DFT results

LDA gives F6Ge2Pb in C2/m, No. 12 a directional harmonic mean hole mass ⟨1/m_h*⟩⁻¹ of 1.314 m_0.

GGA-PBEsol gives MgPb2S4Zn in I-4, No. 82 (remark: doubtful: the cell's symmetry or starting geometry may have kept it from a lower structure) a directional harmonic mean hole mass ⟨1/m_h*⟩⁻¹ of 0.756 m_0.

SG4 predicts that AuO2Y in R-3m, No. 166 has a directional harmonic mean hole mass ⟨1/m_h*⟩⁻¹ of 0.544 m_0.

HSE gives CsH4PtRb in I-4m2, No. 119 (remark: doubtful) a directional harmonic mean hole mass ⟨1/m_h*⟩⁻¹ of 7.157 m_0.

LDA gives Ba2SiSe5 in Cm a directional harmonic mean hole mass ⟨1/m_h*⟩⁻¹ of 0.638 m_0.

r²SCAN gives BiLaO2Se in P21/m, No. 11 (remark: doubtful) a directional harmonic mean hole mass ⟨1/m_h*⟩⁻¹ of 1.009 m_0.

vdW-DF-cx predicts that ramsdellite O2Ti in Pnma, No. 62 (+3% [010] uniaxial strain) has a directional harmonic mean hole mass ⟨1/m_h*⟩⁻¹ of 1.536 m_0. In experiments on unstrained O2Ti (anatase, I41/amd), the hole mass is 0.8 m_e (298 K).

r2SCAN+D3(BJ) predicts that C10H6Cl2N2S2 in P-1, No. 2 (remark: doubtful) has a directional harmonic mean hole mass ⟨1/m_h*⟩⁻¹ of 5.935 m_0.

GGA-PBEsol predicts that Li2Nb2OSe3 in P3m1, No. 156 has a directional harmonic mean hole mass ⟨1/m_h*⟩⁻¹ of 0.917 m_0.

GGA-PBEsol predicts that AsBiRh2S2 in P21, No. 4 has a directional harmonic mean hole mass ⟨1/m_h*⟩⁻¹ of 0.360 m_0, a polycrystalline shear modulus in the Voigt-Reuss-Hill approximation of 77.17 GPa, an E_Hill of 196.1 GPa, a Voigt-Reuss-Hill Poisson ratio ν_VRH of 0.271 and a longitudinal sound velocity v_l (polycrystalline) of 5.304 km/s.

GGA-PBEsol predicts that O4SiTi in F-43m, No. 216 (remark: doubtful) has a directional harmonic mean hole mass ⟨1/m_h*⟩⁻¹ of 1.631 m_0.

r²SCAN gives AsK2O4Y in P2/m, No. 10 a directional harmonic mean hole mass ⟨1/m_h*⟩⁻¹ of 0.900 m_0 and a median photon energy hν for optical transitions of 6.552 eV.

HSE12 gives HfMg3MnN6Ti in C2, No. 5 a directional harmonic mean hole mass ⟨1/m_h*⟩⁻¹ of 0.501 m_0 and a largest single-site spin moment (m_max) of 3.257 μB.

rev-vdW-DF2 predicts that stibnite Sb2S3 in Pnma (+1.5% biaxial strain in the (100) plane, other dimensions held) has a directional harmonic mean hole mass ⟨1/m_h*⟩⁻¹ of 0.873 m_0, a ΔE vs. the undeformed cell of 3.199 meV/atom and an average of the two in-plane principal stresses (tension taken as positive) of 1.396 GPa.

GGA-PBEsol predicts that In2AlPAs2 in Pm has a directional harmonic mean hole mass ⟨1/m_h*⟩⁻¹ of 0.094 m_0 and a median photon energy hν for optical transitions of 3.752 eV.

r2SCAN+D3(BJ)-ATM predicts that O4SiSr2 in Fddd, No. 70 (remark: doubtful) has a directional harmonic mean hole mass ⟨1/m_h*⟩⁻¹ of 2.173 m_0.

GGA-PBEsol gives C18H10O4 in P-1, No. 2 (remark: doubtful) a directional harmonic mean hole mass ⟨1/m_h*⟩⁻¹ of 0.947 m_0.

vdW-DF-cx gives KGaPbS4 in I-4 a directional harmonic mean hole mass ⟨1/m_h*⟩⁻¹ of 1.325 m_0.

LDA gives CNRb in Pmmn, No. 59 a directional harmonic mean hole mass ⟨1/m_h*⟩⁻¹ of 2.828 m_0, a polycrystalline shear modulus in the Voigt-Reuss-Hill approximation of 5.07 GPa, an E_Hill of 14.00 GPa, a Voigt-Reuss-Hill Poisson ratio ν_VRH of 0.381 and a longitudinal sound velocity v_l (polycrystalline) of 3.173 km/s.

r²SCAN gives GeMgS4Zn2 in Pmm2, No. 25 a directional harmonic mean hole mass ⟨1/m_h*⟩⁻¹ of 0.771 m_0 and a maximum zone-centre vibrational frequency of the computational cell of 391.9 cm⁻¹.

r²SCAN predicts that LiBi2NbO6 in R3 (remark: doubtful) has a directional harmonic mean hole mass ⟨1/m_h*⟩⁻¹ of 2.271 m_0.

mBJ gives Ga2AlP3 in Cm a directional harmonic mean hole mass ⟨1/m_h*⟩⁻¹ of 0.324 m_0.

MGGAC gives O6PbTeTi in P312, No. 149 a directional harmonic mean hole mass ⟨1/m_h*⟩⁻¹ of 0.660 m_0.

TASK gives AcCsSSe in P2/m, No. 10 (remark: doubtful) a directional harmonic mean hole mass ⟨1/m_h*⟩⁻¹ of 0.869 m_0.